{"formula": "Pd₅Zn₄Al intermetallic", "sg": "#123", "xc": "PBEsol", "unit cell volume (10 atoms) [Å³]": 137.7}
{"formula": "Li₃(BF₄)F₂", "sg": "#11", "xc": "PBE", "volume of the conventional unit cell [Å³]": 200.0, "number of atoms in the cell": 20}
{"formula": "half-Heusler ZrPtSn", "xc": "r²SCAN", "unit cell volume [Å³]": 259.7, "number of atoms in the cell": 12}
{"formula": "TaWC₂ (tantalum tungsten carbide)", "sg": "#123", "xc": "r²SCAN", "unit-cell volume [Å³]": 42.99, "number of formula units Z": 1, "volume per atom [Å³]": 10.75}
{"formula": "MgPt₂Bi intermetallic", "sg": "#225", "xc": "r²SCAN", "volume of the unit cell (16 atoms) [Å³]": 297.1, "volume per atom [Å³]": 18.57}
{"formula": "indium monoselenide", "sg": "#12", "xc": "r2SCAN+D3(BJ)", "unit cell volume [Å³]": 237.7, "number of formula units Z": 4}
{"formula": "CaMnF6", "sg": "R-3", "xc": "r2SCAN+U", "volume of the conventional unit cell (hexagonal axes) [Å³]": 332.6, "number of formula units Z": 3}
{"formula": "Ti₃AuN (titanium gold nitride)", "sg": "#221", "xc": "PBEsol", "unit-cell volume (5 atoms) [Å³]": 68.30}
{"formula": "ordered Cd₀.₅Zn₀.₅Te", "sg": "#156", "xc": "LDA", "volume of the conventional unit cell [Å³]": 364.6, "number of atoms in the cell": 12}
{"formula": "silver(I) selenide", "sg": "#224", "xc": "LDA", "volume of the conventional unit cell [Å³]": 168.1, "number of atoms in the cell": 6, "volume per atom [Å³]": 28.02}
{"formula": "Li2LaRh", "sg": "Cmcm", "xc": "PBEsol", "cell volume V (Z = 4) [Å³]": 330.0, "volume per atom [Å³]": 20.62}
{"formula": "Na₄CoO₄ (sodium cobalt oxide)", "sg": "#2", "xc": "PBE", "unit cell volume [Å³]": 254.2, "number of atoms in the cell": 18}
{"formula": "K2NiF4-type Ca2GeO4", "sg": "I4/mmm", "xc": "PBEsol", "volume of the conventional unit cell (Z = 2) [Å³]": 163.1, "volume per atom [Å³]": 11.65}
{"formula": "rubidium metatitanate", "sg": "#63", "xc": "r²SCAN", "unit-cell volume [Å³]": 418.6, "number of formula units Z": 4}
{"formula": "In₂Ga₃P₃Se₃", "sg": "#25", "xc": "MACE-MPA-0 (machine-learned potential)", "volume of the conventional unit cell [Å³]": 274.8, "number of atoms in the cell": 11, "volume per atom [Å³]": 24.98}
{"formula": "cotunnite-type tin(II) chloride", "sg": "#62", "xc": "r²SCAN", "conventional cell volume [Å³]": 333.6, "number of atoms in the cell": 12, "volume per atom [Å³]": 27.80}
{"formula": "Ag3Co3Sn2", "sg": "R-3m", "xc": "PBE", "cell volume V (hexagonal axes) [Å³]": 387.6, "number of atoms in the cell": 24}
{"formula": "MnCu₂Ga intermetallic", "sg": "#225", "xc": "PET-OMat-S (machine-learned potential)", "volume of the conventional unit cell [Å³]": 209.8, "number of atoms in the cell": 16}
{"formula": "wurtzite cadmium telluride", "xc": "Stillinger-Weber (force field)", "unit cell volume [Å³]": 135.9, "number of formula units Z": 2}
{"formula": "WV₂S₆ (tungsten vanadium sulfide)", "sg": "#148", "xc": "r2SCAN+rVV10", "unit-cell volume (hexagonal axes, Z = 3) [Å³]": 471.7, "volume per atom [Å³]": 17.47}
{"formula": "BaHf(BO₃)₂", "sg": "#167", "xc": "r²SCAN", "unit-cell volume (hexagonal axes) [Å³]": 781.2, "number of atoms in the cell": 60}
{"formula": "W3Si4", "sg": "I4/mmm", "xc": "HSE06", "unit cell volume (Z = 2) [Å³]": 191.5, "volume per atom [Å³]": 13.68}
{"formula": "orthorhombic LaFeO3", "sg": "Pnma", "xc": "r2SCAN+U", "cell volume [Å³]": 244.4, "number of atoms in the cell": 20}
{"formula": "RbNaSr2Br6", "sg": "R3", "xc": "r2SCAN+rVV10", "cell volume V (hexagonal axes) [Å³]": 1097, "number of formula units Z": 3}
{"formula": "VMoSSe₃", "sg": "#156", "xc": "PBE+D3(BJ)", "conventional cell volume [Å³]": 113.0, "number of formula units Z": 1, "volume per atom [Å³]": 18.83}
{"formula": "NbW₃Mo₂ intermetallic", "sg": "#74", "xc": "PET-OMat-S (machine-learned potential)", "cell volume V [Å³]": 392.4, "number of formula units Z": 4}
{"formula": "Hf₂ZrGeO₈", "sg": "#8", "xc": "PBEsol", "unit cell volume [Å³]": 325.7, "number of atoms in the cell": 24}
{"formula": "Mo₂SSeTe₂", "sg": "#156", "xc": "rev-vdW-DF2", "unit-cell volume [Å³]": 131.6, "number of formula units Z": 1}
{"formula": "RbFeSe2", "sg": "I-4m2", "xc": "r2SCAN+rVV10", "cell volume [Å³]": 213.6, "number of atoms in the cell": 8, "volume per atom [Å³]": 26.70}
{"formula": "V₃W₅ intermetallic", "sg": "#229", "xc": "MACE-MPA-0 (machine-learned potential)", "cell volume V [Å³]": 242.4, "number of atoms in the cell": 16}
{"formula": "zirconium monosilicide", "sg": "#216", "xc": "MS2", "conventional cell volume (8 atoms) [Å³]": 225.8, "volume per atom [Å³]": 28.23}
{"formula": "Cu2TcCl6", "sg": "R-3", "xc": "r2SCAN+rVV10", "unit cell volume (hexagonal axes) [Å³]": 570.2, "number of atoms in the cell": 27}